DFT results

We ran r²SCAN on Ba3O9Pd2Sc (P-3m1, #164) and found that its Pd atomic magnetic moment μ(Pd) is 0.15 μB.
When Rb2TlCl5 (I4mm) (on the lattice of Cs2TlCl5) is calculated with HSE06, the theoretical minimum direct band gap is 3.695 eV and the median of the optical transition energies is 10.25 eV.
We ran PBEsol on GaInP2 (P3m1, #156) (-1.5% biaxial strain parallel to (0001)) and found that its theoretical minimum direct band gap is 0.679 eV. In the lab, unstrained Ga0.5In0.5P (alloy, F-43m) shows a band gap of 1.98 eV.
We ran r²SCAN+rVV10 on Cl8Rb (C2/m, #12) and found that its distance between nearest chlorine atoms is 2.04 angstrom and its distance between the nearest rubidium and chlorine atoms is 3.21 angstrom.
When SnTe2 (P-3m1) is calculated with PBEsol, the cell volume per atom is 30.2 Å^3/atom.
We ran r²SCAN+rVV10 with HSE06 band edges on N at the S position in Ga2MgS2Se2 (R-3m, #166) (at the chemical potential limit most favorable to the defect) (remark: further charges may be stable) and found that its defect formation energy with EF halfway between the VBM and CBM is 2.26 eV.
When AlBN2 (R3m, #160) (under an applied pressure of 10 GPa) is calculated with PBEsol, the wavenumber of the lowest-lying optical phonon at the Brillouin zone centre (negative if imaginary) is 145.2 1/cm, the mean phonon thermal conductivity κph at a temperature of 300 K is 77.52 W/m-K, the κph(300 K) perpendicular to the c axis is 90.10 W/m-K and the direction-averaged lattice contribution to the thermal conductivity at 300 K with every element isotopically pure is 79.39 W/m-K.
We ran r²SCAN on SrRhGa2 (Cmcm) and found that its g(EF) is 0.47 per eV per atom.
We ran r²SCAN with HSE06 band edges on the Al self-interstitial in B1 AlN (at the chemical potential limit most favorable to the defect) (remark: further charges may be stable) and found that its defect formation energy at the valence band maximum (q = -3) is 32.04 eV.
When AlNbO4(110) (C2/m) covered by Au(111) (Fm-3m) is calculated with r²SCAN+rVV10, the shortest film–substrate distance is 2.45 angstrom and the interfacial dipole energy is 0.193 eV.
When Co at the Ca position in scheelite-type CaO4Se is calculated with r²SCAN with HSE06 band edges (remark: further charges may be stable), the number of unpaired electrons in the +3 charge state is 4, the number of unpaired electrons in the +1 charge state is 4, the number of unpaired electrons in the 0 charge state is 3, the number of unpaired electrons in the -2 charge state is 3 and the number of unpaired electrons in the -3 charge state is 4.
We ran r²SCAN on Sc4Ti3WN8 (Pmmn) and found that its mass density is 6.25 g/cc, its cohesive energy of the solid is 6.66 eV atom⁻¹ and its N(EF) is 0.21 per eV per atom.